KSbSn (space group P3m1) by r2SCAN+rVV10, averaged at 300 K => mean hole mass 0.33 mₑ
GaISe (space group P3m1) by r2SCAN+D4, averaged at 300 K => mean hole mass 1.47 mₑ
GaPSZn (space group Pmn2_1) by a calculation of effective masses (r2SCAN on HSE06's structure, without spin-orbit coupling) => mean hole mass 0.39 mₑ, density-of-states mass of the electrons 0.17 mₑ, electron mass in the lightest direction 0.17 mₑ, electron mass in the heaviest direction 0.18 mₑ, electrons' distance to the next band at their edge 0.27 eV, density-of-states mass of the holes 1.14 mₑ
BN2NaZn (space group I-4m2) by a calculation of effective masses (r2SCAN on HSE06's structure, without spin-orbit coupling) => mean hole mass 0.93 mₑ, density-of-states mass of the electrons 0.40 mₑ, electron mass in the lightest direction 0.36 mₑ, electron mass in the heaviest direction 0.53 mₑ, electrons' distance to the next band at their edge 3.26 eV, density-of-states mass of the holes 2.67 mₑ
copper antimony diselenide (space group Pnma) by a calculation of effective masses (r2SCAN on HSE06+D3's structure, without spin-orbit coupling) => mean hole mass 0.43 mₑ, density-of-states mass of the electrons 0.36 mₑ, electron mass in the lightest direction 0.12 mₑ, electron mass in the heaviest direction 1.02 mₑ, electrons' distance to the next band at their edge 0.31 eV, density-of-states mass of the holes 0.75 mₑ
Hf5S13Se2 (space group P2_1/m) by a calculation of effective masses (r2SCAN on HSE06+D3's structure, without spin-orbit coupling) => mean hole mass 0.78 mₑ, density-of-states mass of the electrons 0.95 mₑ, electron mass in the lightest direction 0.14 mₑ, electron mass in the heaviest direction 2.15 mₑ, electrons' distance to the next band at their edge 0.10 eV, density-of-states mass of the holes 1.57 mₑ
Cd8Cl2Te7 (space group Cm) by r2SCAN+rVV10, averaged at 300 K => mean hole mass 0.72 mₑ
LiNaS2Zn (space group P3m1) by r2SCAN, averaged at 300 K => mean hole mass 1.74 mₑ